DFT results

Crystal  Space group  System  Functional  Remark  Result
PdIn2  I4/mcm  -1.6% biaxial strain in the (100) plane  MACE-MPA-0 (machine-learned potential)  -  total energy per atom referenced to zero strain 3.134 meV atom⁻¹; mean in-plane stress (negative in compression) -1.522 GPa
tetragonal Ba₂AgTeO₆  I4/m, No. 87  T = 300 K  r2SCAN  -  intragrain lattice thermal conductivity along a for a grain size of 100 nm 2.3 W/mK; intragranular κ_lat along the b axis (grain size 100 nm) 2.3 W/mK; κL along c in a single 100 nm grain 1.3 W/mK
Li2CoCrS4  C2/m  -  r2SCAN  -  E_hull 23 meV atom⁻¹; cohesive energy 3.97 eV atom⁻¹; density 3.50 g/cm³
monoclinic HgMoO₄  C2/c, No. 15  -  r2SCAN  -  lowest ω_opt(Γ) (< 0 if imaginary) 64.05 1/cm; ⟨ε∞⟩ 4.952; polarization-averaged long-wavelength refractive index 2.225
PdAu2In  P3m1  -0.75% uniaxial strain along [11-20]  r2SCAN  -  mean transverse strain ε_trans 0.424 %
monoclinic Ca₃NS  C2/c, No. 15  -  r²SCAN shifted to the HSE06 gap  -  calculated energy difference ΔE (absorption onset minus band gap) 0.41 eV; absorption threshold for vertical transitions at α = 10 μm⁻¹ 1.13 eV; α_dir(589 nm) 11 per μm; η_max of an ideal 0.5 μm thick solar cell (direct transitions only) 16.0 %
m-HfO₂  -  O-site C paired with Hf-site Si  HSE06  -  (+3/+4) CTL above the VBM 2.56 eV; (+3/+4) CTL below the CBM 3.13 eV; (+2/+3) CTL above the VBM 2.66 eV; (+2/+3) CTL below the CBM 3.02 eV; (-2/+2) CTL above the VBM 3.42 eV; (-2/+2) CTL below the CBM 2.27 eV
Pb2SnZr3O9  P4/mmm  -  r²SCAN+rVV10  -  calculated E_gap 2.5 eV
monoclinic LaNb₃O₉  C2, No. 5  -  r2SCAN  -  electric field gradient (EFG) Vzz at lanthanum nuclei 2.34 ×10²¹ V/m²; ηQ(La) 0.63; absolute value of eQV_zz/h at the lanthanum nucleus 11.6 MHz; highest La NQR frequency 2.39 MHz
tetragonal Mg₃NiAu₄  P4/mmm, No. 123  -  r2SCAN  -  absorption cross section per unit volume of a small sphere in water from 400 to 700 nm 13 μm²/μm³; absorption cross section per unit volume of a small sphere in water from 700 to 1350 nm 3.0 μm²/μm³
orthorhombic Na₂PdO₂  Immm, No. 71  O vacancy defect  r²SCAN with HSE06 band edges  -  number of unpaired electrons per defect of charge 0 0.00; number of unpaired electrons per defect of charge -1 1
chalcopyrite BeSiP₂  -  -  r2SCAN  -  energy separation ΔE to the next valence band 0.00 eV
monoclinic Ca₂Os₂Si₂C  C2/m, No. 12  -  HSE06  -  calculated E_gap 0.0 eV
Ca2NiAsO6  P21/m  -  r²SCAN+U  -  bulk modulus divided by modulus of rigidity 1.96; vl 7.32 km/s; transverse elastic wave velocity vt 4.03 km/s; Debye sound velocity vD 4.49 km/s; characteristic Debye temperature Θ 610 K; minimal lattice thermal conductivity (k_min) 1.8 W/mK
trigonal Mg₂In₂S₅  P3̄m1, No. 164  -  HSE06  -  cell volume per atom 24 Å³/atom
MgLaCu2  P63/mmc  -  r2SCAN  doubtful: it relaxed to a cell whose proportions differ from the given one's by over 8%  E_form -0.2 eV atom⁻¹